Computed values

Ni2Pt5B4 [No. 12] | r2SCAN | elastic constant (C46): -7.8 GPa
BiFeOTe2 [P1] | r2SCAN | elastic constant (C11): 56.6 GPa | elastic constant (C12): 18.0 GPa | elastic constant (C13): 23.3 GPa | elastic constant (C22): 91.0 GPa | elastic constant (C23): 20.2 GPa | elastic constant (C33): 37.8 GPa
Hf2ON2 [P1] | r2SCAN | elastic constant (C11): 381 GPa | elastic constant (C12): 148 GPa | elastic constant (C13): 148 GPa | elastic constant (C22): 370 GPa | elastic constant (C23): 152 GPa | elastic constant (C33): 373 GPa
BaTiCuAs2 [No. 119] | r2SCAN | elastic constant (C11): 117 GPa | elastic constant (C12): 34.0 GPa | elastic constant (C13): 41.0 GPa | elastic constant (C33): 92.0 GPa | elastic constant (C44): 29.0 GPa | elastic constant (C66): 40.3 GPa
Sr3AlSb3 [No. 64] | r2SCAN+rVV10 | elastic constant (C11): 70.0 GPa | elastic constant (C12): 22.9 GPa | elastic constant (C13): 18.5 GPa | elastic constant (C22): 68.2 GPa | elastic constant (C23): 24.3 GPa | elastic constant (C33): 79.3 GPa
NbMoGa [No. 107] | r2SCAN | elastic constant (C11): 294 GPa | elastic constant (C12): 144 GPa | elastic constant (C13): 131 GPa | elastic constant (C33): 331 GPa | elastic constant (C44): 88.9 GPa | elastic constant (C66): 127 GPa
Ba2LaBiO6 [P21/c] | r2SCAN | elastic constant (C44): 41.3 GPa | elastic constant (C55): 42.4 GPa | elastic constant (C66): 59.8 GPa | elastic constant (C15): -4.1 GPa | elastic constant (C25): 5.0 GPa | elastic constant (C35): -1.5 GPa
CaPuO2I [No. 11] | r2SCAN | elastic constant (C46): -13.0 GPa
SrMoON2 [No. 1] | r2SCAN | elastic constant (C24): 50.0 GPa | elastic constant (C25): 1.8 GPa | elastic constant (C26): 5.0 GPa | elastic constant (C34): 17.4 GPa | elastic constant (C35): -3.8 GPa | elastic constant (C36): 0.3 GPa
CHKN2 [No. 19] | r2SCAN+rVV10 and r2SCAN | elastic constant (C44): 1.1 GPa | elastic constant (C55): 7.2 GPa | elastic constant (C66): 6.1 GPa
PbNbS2 [No. 194] | r2SCAN | elastic constant (C11): 155 GPa | elastic constant (C12): 52.3 GPa | elastic constant (C13): 20.8 GPa | elastic constant (C33): 182 GPa | elastic constant (C44): 6.9 GPa
Ni5Ge3 [No. 15] | r2SCAN | elastic constant (C55): 68.0 GPa | elastic constant (C66): 68.0 GPa | elastic constant (C15): -3.7 GPa | elastic constant (C35): 14.7 GPa
Na2Zn2O3 [P21/c] | r2SCAN | elastic constant (C46): 6.0 GPa
AgWSbO6 [P-31c] | r2SCAN | elastic constant (C11): 219 GPa | elastic constant (C12): 141 GPa | elastic constant (C13): 34.7 GPa | elastic constant (C33): 61.5 GPa | elastic constant (C44): 10.7 GPa | elastic constant (C15): 0.2 GPa
Ba2MgZn4Al3 [No. 115] | r2SCAN | elastic constant (C11): 96.8 GPa | elastic constant (C13): 35.1 GPa | elastic constant (C33): 71.4 GPa | elastic constant (C44): 32.7 GPa | elastic constant (C66): 23.3 GPa
FeTi4(PO4)6 [No. 2] | r2SCAN+U | elastic constant (C11): 152 GPa | elastic constant (C12): 90.5 GPa | elastic constant (C13): 86.5 GPa | elastic constant (C22): 197 GPa | elastic constant (C23): 94.1 GPa | elastic constant (C33): 219 GPa
NbRhPdAu [No. 119] | r2SCAN | elastic constant (C11): 278 GPa | elastic constant (C12): 206 GPa | elastic constant (C13): 187 GPa | elastic constant (C33): 320 GPa | elastic constant (C44): 112 GPa | elastic constant (C66): 132 GPa
K2MnTe2 [Ibam] | r2SCAN+rVV10 | elastic constant (C44): 4.8 GPa | elastic constant (C55): 10.7 GPa | elastic constant (C66): 5.9 GPa
Y2H4S [No. 166] | r2SCAN | elastic constant (C11): 203 GPa | elastic constant (C12): 51.4 GPa | elastic constant (C13): 31.9 GPa | elastic constant (C33): 187 GPa | elastic constant (C44): 51.2 GPa | elastic constant (C14): 8.9 GPa
ScFe5 [No. 216] | r2SCAN | elastic constant (C11): 214 GPa | elastic constant (C12): 93.0 GPa | elastic constant (C44): 74.5 GPa
AlTi2VO6 [No. 1] | r2SCAN+U | elastic constant (C24): -13.6 GPa | elastic constant (C25): -18.7 GPa | elastic constant (C26): -2.3 GPa | elastic constant (C34): 3.5 GPa | elastic constant (C35): -4.5 GPa | elastic constant (C36): -0.8 GPa
SrSbS3 [No. 62] | r2SCAN | elastic constant (C11): 87.3 GPa | elastic constant (C12): 51.8 GPa | elastic constant (C13): 40.5 GPa | elastic constant (C22): 109 GPa | elastic constant (C23): 27.7 GPa | elastic constant (C33): 92.2 GPa
BaIr2BAs [No. 107] | r2SCAN | elastic constant (C11): 238 GPa | elastic constant (C12): 95.6 GPa | elastic constant (C13): 51.9 GPa | elastic constant (C33): 117 GPa | elastic constant (C44): 39.7 GPa | elastic constant (C66): 122 GPa
C4H5DyN2O7S [No. 14] | r2SCAN+rVV10 | elastic constant (C46): -0.9 GPa